{"formula": "NiMgLa2O6", "sg": "C2/m", "xc": "r²SCAN+U", "Vzz(La) [×10²¹ V/m²]": -6.29, "EFG asymmetry (La)": 0.81, "abs(CQ) for La [MHz]": 31.3, "highest La NQR frequency [MHz]": 6.24, "Vzz(Mg) [×10²¹ V/m²]": 0.176, "EFG asymmetry (Mg)": 0.35}
{"formula": "AuK2Cs3As2", "sg": "R-3m", "xc": "r²SCAN+rVV10 shifted to the HSE06 gap", "calculated absorption edge offset above Eg [eV]": 0.27, "absorption threshold for vertical transitions at α = 10 μm⁻¹ [eV]": 2.46, "α_direct at λ = 589 nm [per μm]": 4.6, "η_max of an ideal 0.5 μm thick solar cell (direct transitions only) [%]": 19.0}
{"formula": "Ga2SiS", "sg": "I-42d", "case": "Si-on-Ga antisite", "xc": "hybrid DFT (HSE06)", "ε(+1/-1) − Ev [eV]": 1.66, "Ec − ε(+1/-1) [eV]": 0.46}
{"formula": "PtCo5", "sg": "Cmmm", "case": "(151) face", "xc": "DFT (r2SCAN)", "work function φ [eV]": 4.77}
{"formula": "Mo3Sb7", "sg": "Im-3m", "xc": "HSE06+D3", "heat of formation [eV/atom]": -0.14}
{"formula": "ZnAlAsS", "sg": "R3m", "xc": "DFT (r2SCAN)", "valence-band separation Ev1 − Ev2 [eV]": 0.00}
{"formula": "In3AlAs4", "sg": "P-43m", "case": "Pt on Al's site", "xc": "r²SCAN+rVV10, against HSE06's band edges", "defect donor level below the conduction band edge [eV]": 0.56, "energy of the defect's acceptor level (E_VBM = 0) [eV]": 0.92, "deepest defect energy level (above the VBM or below the CBM, whichever is closer) [eV]": 0.47}
{"formula": "L12 Pt3Mn", "case": "-1.6% biaxial strain in the (110) plane", "xc": "DFT-PBEsol", "magnetic moment per atom [μB per atom]": 1.04, "experimental value": "unstrained Pt3Mn (Cu3Au type, Pm-3m): saturation moment per atom = 1.03 μB (77 K)"}
{"formula": "CaPuB2O6", "sg": "R-3", "xc": "DFT (r2SCAN)", "energy above the ground-state hull [meV atom⁻¹]": 52, "E_coh [eV/atom]": 6.55, "density [g cm⁻³]": 5.46, "ΔEf with SOC [eV/atom]": -3.092}
{"formula": "cristobalite-like BPO4", "case": "N atom occupying an O lattice site", "xc": "r²SCAN with HSE06 band edges", "ε(+1/0) − Ev [eV]": 1.63, "Ec − ε(+1/0) [eV]": 7.89, "ε(0/-1) − Ev [eV]": 3.93, "Ec − ε(0/-1) [eV]": 5.58}
{"formula": "AuPt", "sg": "P-3m1", "xc": "DFT (r2SCAN)", "a [Å]": 2.799, "c [Å]": 9.662, "density [g cm⁻³]": 19.86, "average nearest-neighbor distance [Å]": 2.799}
{"formula": "Cu3Ge", "sg": "P63/mmc", "case": "(10-11) face, 12.2 Å film", "xc": "r²SCAN+rVV10", "calculated bandgap energy [eV]": 0.00}
{"formula": "monoclinic Sc2Si2O7(010) deposited on cubic PbS(111)", "xc": "r²SCAN+rVV10", "work of separation W_sep [J/m²]": 0.84, "shortest film–substrate distance [Å]": 2.33, "interface dipole potential step ΔV [eV]": -0.15}
{"formula": "Pt5RhTa6", "sg": "Immm", "case": "neutral Ta monovacancy (next to 7 Pt, 1 Rh and 4 Ta), 36-atom cell, from the pure elements", "xc": "r²SCAN+SOC", "remark": "doubtful: it includes the strain energy of another functional's geometry", "defect formation enthalpy ΔHf [eV]": 2.42}
{"formula": "VNb3Se6", "sg": "P6322", "xc": "r²SCAN + spin-orbit coupling", "vanadium orbital moment m_orb for S ∥ c [Bohr magnetons]": -0.019, "mL(V) with spins along the a direction [Bohr magnetons]": -0.015}
{"formula": "Rb2SF6", "sg": "Fm-3m", "xc": "hybrid DFT (HSE06)", "calculated bandgap energy [eV]": 5.10}
{"formula": "Ti4Mn4AlH2", "sg": "Cmcm", "xc": "DFT (r2SCAN)", "elastic shear modulus [GPa]": 56, "E [GPa]": 133}
{"formula": "gamma-Sr2GeSe4", "case": "La atom occupying a Sr lattice site, site 4a at 0 0 0", "xc": "r²SCAN+rVV10 with HSE06 band edges", "number of unpaired electrons (q = +1)": 0.00, "number of unpaired electrons (q = 0)": 1, "number of unpaired electrons (q = -1)": 0.00}
{"formula": "PtFe2V", "sg": "P4/mmm", "xc": "DFT (r2SCAN)", "saturation magnetisation μ_0M_s [T]": 0.63, "spin polarization at EF [%]": -89}
{"formula": "MoCl3", "sg": "P-31c", "xc": "r²SCAN+U+rVV10", "energy above the ground-state hull [meV atom⁻¹]": 0.0, "density [g cm⁻³]": 3.46, "experimental value": "MoCl3 (α, C2/m): density = 3.74 g/cm³"}
{"formula": "Ir2NiCr2", "sg": "C2/m", "xc": "DFT (r2SCAN)", "heat of formation [eV/atom]": -0.09}
{"formula": "BaAuZn", "sg": "Immm", "xc": "DFT (r2SCAN)", "smallest zinc–zinc separation d_min [Å]": 2.62, "dNN(Au–Zn) [Å]": 2.63, "dNN(Ba–Au) [Å]": 3.48}
{"formula": "HoPm3Tl4S8", "sg": "R-3m", "xc": "r²SCAN+rVV10", "remark": "4f levels left out", "energy above the ground-state hull [meV atom⁻¹]": 3, "density [g cm⁻³]": 6.49, "ΔEf with SOC [eV/atom]": -1.668}
{"formula": "CaTaIr", "sg": "P4/nmm", "case": "(100) surface, 8.9 Å film", "xc": "BEEF-vdW", "electronic DOS in a window of about ±0.2 eV centered on the Fermi energy [states/eV per atom]": 1.098}